DFT-PBEsol run on cubic Mn3S4 (space group Fd-3m, no. 227) (remark: not the ground state) finished: net magnetic moment = 11.30 μB/formula unit
PBE+U run on AlGdO3 perovskite (remark: other calculations of this phase find no net moment) finished: net magnetic moment = 7.0 μB/formula unit
r2SCANh run on monoclinic VZrO4 (space group P2/c, no. 13) finished: net moment = 0.00 μB/formula unit
DFT-PBEsol run on cubic Co3Mn (space group Pm-3m, no. 221) (remark: doubtful) finished: net moment = 1.31 μB/formula unit
DFT-PBEsol run on Co3Ni3Cu2 (space group Pmm2) (remark: another spin order may be lower) finished: net magnetic moment = 6.46 μB per formula unit
rVV10 run on monoclinic CuRhF6 (space group Cm, no. 8) (remark: doubtful; another spin order may be lower) finished: magnetic moment per formula unit = 1.16 μB
DFT-r2SCAN run on tetragonal CrLiSb4O8 (space group P-4b2, no. 117) (remark: the magnetic order is undecided) finished: total magnetic moment = 3.00 μB per formula unit
r2SCAN+rVV10 run on tetragonal AlHg2CuTe4 (space group I-42m, no. 121) finished: total spin moment per formula unit = 0.00 μB
PW91 run on trigonal NiCoNa2O4 (space group P-3m1, no. 164) (remark: another spin order may be lower) finished: total magnetic moment per formula unit = 1.02 μB
DFT-r2SCAN run on Ca6InO8 (space group Fm-3m) finished: total magnetic moment per formula unit = 1.00 μB
DFT-r2SCAN run on monoclinic KIOF4 (space group Cm, no. 8) finished: total magnetization per formula unit = 0.00 μB
DFT-r2SCAN run on Pd7Pt4Ag (space group P-3m1) finished: total magnetic moment = 3.28 μB per formula unit